DFT results

TiRuAl2 (No. 187)
functional: DFT (r2SCAN)
standard entropy at 298.15 K: 101.00 J/(mol K)

FeIr2 (No. 63)
functional: DFT (r2SCAN)
Cv (T = 50 K): 21.3 J/(mol K)
Cv (T = 100 K): 49.8 J/(mol K)
Cv (T = 200 K): 66.9 J/(mol K)
Cv (T = 298 K): 71.1 J/(mol K)
Cv (T = 600 K): 73.8 J/(mol K)
Cv (T = 1000 K): 74.4 J/(mol K)

orthorhombic caesium sulphate (Cs2SO4)
functional: DFT (r2SCAN)
lattice vibrational entropy at 50 K: 42.0 J/(mol K)
lattice vibrational entropy at 100 K: 95.2 J/(mol K)
lattice vibrational entropy at 200 K: 163.8 J/(mol K)
lattice vibrational entropy at 298 K: 211.4 J/(mol K)
lattice vibrational entropy at 600 K: 311.5 J/(mol K)
lattice vibrational entropy at 1000 K: 394.1 J/(mol K)
observed: standard entropy 211.9 J/(mol K) (orthorhombic, 298 K)

KZnGa3P4 (No. 156)
functional: r²SCAN, harmonic, at constant volume
lattice specific heat at 298 K in the harmonic approximation (r2SCAN): 200.7 J/(mol K)

V3Ag (Cmmm)
functional: PET-OMAD-S (machine-learned potential)
lowest zone-center optical phonon frequency (negative if imaginary): 40.11 cm⁻¹
mean coefficient of linear thermal expansion at room temperature: 10.26 ×10⁻⁶ K⁻¹
thermodynamic Grüneisen parameter γ_th at room temperature: 1.764
isobaric heat capacity C_p at room temperature: 94.84 J/(mol K)
standard entropy at 298.15 K: 128.32 J/(mol K)

rock-salt manganese mononitride (MnN)
functional: r²SCAN, harmonic
first phonon band gap edge ratio from r2SCAN (upper/lower, 1 when there is no gap): 1
vibrational zero-point energy at the r²SCAN level: 59.7 meV per atom
S_vib(298 K, r2SCAN): 37.2 J/(mol K)
r2SCAN harmonic volumetric specific heat at 298 K: 3.65 MJ/(m³·K)

Sc3Zr2NbN6 (No. 12)
functional: DFT (r2SCAN)
E_above_hull: 60 meV per atom
cohesive energy (E_coh): 6.85 eV/atom
total density of states (TDOS) at E_F: 0.31 per eV per atom
γ_bare: 8.8 mJ/(mol K²)
crystal density: 5.98 g/cc

Ir5Fe (No. 6), at 4 gigapascals
functional: PBEsol+DMFT
electronic specific-heat coefficient γ: 31.140 mJ/(mol K²)

NbZr5C6 (No. 164)
functional: PBEsol+DMFT
electronic specific-heat coefficient γ: 7.93 mJ/(mol K²)

YNi2In (No. 166)
functional: PBEsol+DMFT
electronic specific-heat coefficient γ: 7.104 mJ/(mol K²)

La2NiCuSi4 (Amm2), +2.4% biaxial strain in the (001) plane, other dimensions held
functional: PBEsol+DMFT
electronic specific-heat coefficient γ: 5.432 mJ/(mol K²)

europium monosilicide (EuSi) (No. 63)
functional: DFT (r2SCAN)
E_above_hull: 0.0 meV per atom
cohesive energy (E_coh): 4.10 eV/atom
total density of states (TDOS) at E_F: 0.82 per eV per atom
γ_bare: 3.88 mJ/(mol K²)
crystal density: 5.99 g/cc
observed: density 5.693 g/cm³ (X-ray)

Zr4AuAlN2 (No. 187)
functional: DFT (r2SCAN)
E_above_hull: 98 meV per atom
cohesive energy (E_coh): 6.12 eV/atom
total density of states (TDOS) at E_F: 0.41 per eV per atom
γ_bare: 7.76 mJ/(mol K²)
crystal density: 7.78 g/cc
SOC-corrected formation energy: -1.212 eV/atom

LaSn2Sb (P4/mmm)
functional: r²SCAN+rVV10
E_above_hull: 118 meV per atom
cohesive energy (E_coh): 4.13 eV/atom
total density of states (TDOS) at E_F: 0.59 per eV per atom
γ_bare: 5.60 mJ/(mol K²)
crystal density: 7.51 g/cc
SOC-corrected formation energy: -0.643 eV/atom

Ti10CuGa2Sb5 (No. 8), element: Sb
functional: r²SCAN+rVV10, harmonic, at constant volume
lattice specific heat at 298 K in the harmonic approximation (r2SCAN): 416 J/(mol K)

CaYAg2 (P4/mmm)
functional: DFT (r2SCAN)
E_above_hull: 22 meV per atom
cohesive energy (E_coh): 3.28 eV/atom
total density of states (TDOS) at E_F: 0.71 per eV per atom
γ_bare: 6.72 mJ/(mol K²)
crystal density: 5.93 g/cc

Ta3Ni (No. 223)
functional: PBEsol+DMFT
electronic specific-heat coefficient γ: 8.240 mJ/(mol K²)

Hf2CoNi6, film with its surfaces parallel to the (001) planes, ~12 Å thick, indexed on the ordered crystal's axes
functional: PBEsol+DMFT
electronic specific-heat coefficient γ: 38.718 mJ/(mol K²)

KRuO3 (No. 148), (0001) plane strained biaxially by +4.5%, remaining dimensions unchanged
functional: PBEsol+DMFT
electronic specific-heat coefficient γ: 4.235 mJ/(mol K²)

Lu2CBi (No. 194)
functional: r²SCAN, harmonic
first phonon band gap edge ratio from r2SCAN (upper/lower, 1 when there is no gap): 2.17
vibrational zero-point energy at the r²SCAN level: 35.4 meV per atom
S_vib(298 K, r2SCAN): 142.4 J/(mol K)

Ni7Cu2 (No. 189)
functional: PBEsol+DMFT
electronic specific-heat coefficient γ: 170.73 mJ/(mol K²)

Zr4AgIn5 (No. 123)
functional: DFT (r2SCAN)
E_above_hull: 37 meV per atom
cohesive energy (E_coh): 4.11 eV/atom
total density of states (TDOS) at E_F: 0.53 per eV per atom
γ_bare: 12.4 mJ/(mol K²)
crystal density: 8.09 g/cc

LuPu2O6 (No. 71)
functional: DFT (r2SCAN)
E_above_hull: 0.0 meV per atom
cohesive energy (E_coh): 6.60 eV/atom
total density of states (TDOS) at E_F: 0.17 per eV per atom
γ_bare: 3.60 mJ/(mol K²)
crystal density: 11.24 g/cc
SOC-corrected formation energy: -3.548 eV/atom

CaMo3(BO3)4 (No. 5)
functional: r²SCAN+U
Cv (T = 50 K): 38 J/(mol K)
Cv (T = 100 K): 122 J/(mol K)
Cv (T = 200 K): 242 J/(mol K)
Cv (T = 298 K): 316 J/(mol K)
Cv (T = 600 K): 422 J/(mol K)
Cv (T = 1000 K): 466 J/(mol K)

ErPt (No. 194)
functional: r²SCAN, harmonic, at constant volume
lattice specific heat at 298 K in the harmonic approximation (r2SCAN): 48.8 J/(mol K)

Sr3AgBiO6 (No. 167)
functional: DFT (r2SCAN)
Cv (T = 50 K): 65 J/(mol K)
Cv (T = 100 K): 135 J/(mol K)
Cv (T = 200 K): 207 J/(mol K)
Cv (T = 298 K): 238 J/(mol K)
Cv (T = 600 K): 264 J/(mol K)
Cv (T = 1000 K): 271 J/(mol K)

La5Sc4Au4 (No. 87)
functional: DFT (r2SCAN)
E_above_hull: 94 meV per atom
cohesive energy (E_coh): 4.34 eV/atom
total density of states (TDOS) at E_F: 0.86 per eV per atom
γ_bare: 26.4 mJ/(mol K²)
crystal density: 7.80 g/cc
SOC-corrected formation energy: -0.567 eV/atom

MgPd6Sb (No. 123)
functional: DFT (r2SCAN)
E_above_hull: 2 meV per atom
cohesive energy (E_coh): 4.06 eV/atom
total density of states (TDOS) at E_F: 0.54 per eV per atom
γ_bare: 10.08 mJ/(mol K²)
crystal density: 10.39 g/cc
SOC-corrected formation energy: -0.446 eV/atom

Zr2PdPt5 (No. 55)
functional: DFT (r2SCAN)
E_above_hull: 6 meV per atom
cohesive energy (E_coh): 6.56 eV/atom
total density of states (TDOS) at E_F: 0.13 per eV per atom
γ_bare: 2.48 mJ/(mol K²)
crystal density: 16.19 g/cc
SOC-corrected formation energy: -1.045 eV/atom

Hf4Cu2O (No. 227)
functional: DFT (r2SCAN)
E_above_hull: 12 meV per atom
cohesive energy (E_coh): 6.08 eV/atom
total density of states (TDOS) at E_F: 0.59 per eV per atom
γ_bare: 9.66 mJ/(mol K²)
crystal density: 12.79 g/cc
SOC-corrected formation energy: -0.926 eV/atom

TiPt2Al (No. 225)
functional: PBEsol+DMFT
electronic specific-heat coefficient γ: 8.112 mJ/(mol K²)

MgMnAsO6 (No. 163)
functional: r²SCAN+U
Cv (T = 50 K): 12.6 J/(mol K)
Cv (T = 100 K): 48.6 J/(mol K)
Cv (T = 200 K): 118.8 J/(mol K)
Cv (T = 298 K): 161.1 J/(mol K)
Cv (T = 600 K): 205.2 J/(mol K)
Cv (T = 1000 K): 216.9 J/(mol K)